First-principles data

CH4N2O (space group P21212) by r2SCAN+D3(BJ) => conventional cell volume (16 atoms) 128.9 Å³
rhombohedral AlLa₄Mg₃ (space group R-3m) by r2SCAN meta-GGA => conventional cell volume (hexagonal axes, 24 atoms) 728.2 Å³, volume per atom 30.34 Å³
tetragonal CuPt₃ (space group P4/mmm) by HSE06 hybrid DFT => conventional cell volume 57.46 Å³, number of formula units Z 1
cubic MnPb (space group P2₁3) by DFT (PBEsol) => conventional cell volume (Z = 4) 155.6 Å³, volume per atom 19.45 Å³
monoclinic NiRh₄Zn (space group C2/m) by r2SCAN meta-GGA => conventional cell volume (Z = 2) 157.8 Å³
CuSe (space group Fm-3m) by PET-MAD-S 1.6 (machine-learned potential) => conventional cell volume 133.2 Å³, number of atoms in the cell 8
CoNb11As4Te12 (space group Pm) by r2SCAN meta-GGA => conventional cell volume 682.6 Å³, number of formula units Z 1, volume per atom 24.38 Å³
rhombohedral MnO₃Zn (space group R32) by DFT (PBEsol) => conventional cell volume (hexagonal axes) 286.6 Å³, number of atoms in the cell 30
trigonal Al₆N₅Sb (space group P3m1) by DFT (PBE) => conventional cell volume (12 atoms) 158.2 Å³
tetragonal CuMgSn₂Sr (space group I-4m2) by r2SCAN meta-GGA => conventional cell volume (Z = 2) 249.8 Å³
cubic Laves phase Ir₂U by DFT (PBEsol) => conventional cell volume 410.4 Å³, number of atoms in the cell 24
orthorhombic Al₂AsInP₂ (space group Imm2) by r2SCAN meta-GGA => conventional cell volume 273.8 Å³, number of atoms in the cell 12
Tb5GeTe4 (space group I4/m) by r2SCAN+rVV10 => conventional cell volume 569.6 Å³, number of formula units Z 2, volume per atom 28.48 Å³
cubic CuLi₂Si (space group F-43m) by DFT (PBE) => conventional cell volume (Z = 4) 199.2 Å³
trigonal GaInNSb (space group P3m1) by r2SCAN meta-GGA => conventional cell volume (Z = 2) 166.2 Å³
rhombohedral CdPbSeTe (space group R3m) by r2SCAN meta-GGA => conventional cell volume (hexagonal axes) 344.1 Å³, number of formula units Z 3
trigonal GeHf₂N₄ (space group P-3m1) by DFT (PBEsol) => conventional cell volume (Z = 1) 94.27 Å³
orthorhombic MgO₃Zr (space group Amm2) by DFT (PBEsol) => conventional cell volume 140.4 Å³, number of atoms in the cell 10
ZrTa2MoC3 (space group Cm) by HSE06 hybrid DFT => conventional cell volume 172.9 Å³, number of atoms in the cell 14, volume per atom 12.35 Å³
hexagonal C₂GaPZr₄ (space group P-6m2) by r2SCAN meta-GGA => conventional cell volume 131.4 Å³, number of atoms in the cell 8
B2 NiTi (space group Pm-3m) by PET-OMat-S (machine-learned potential) => conventional cell volume 27.12 Å³, number of atoms in the cell 2
rhombohedral LiNbS₃ (space group R3c) by PET-OMAD-S+D3(BJ) (machine-learned potential) => conventional cell volume (hexagonal axes) 533.5 Å³, number of formula units Z 6
tetragonal Ce₄O₁₀Th (space group I4/m) by r2SCAN meta-GGA => conventional cell volume 409.8 Å³, number of formula units Z 2, volume per atom 13.66 Å³
cubic InNY₃ (space group Pm-3m) by DFT (PBEsol) => conventional cell volume (5 atoms) 107.9 Å³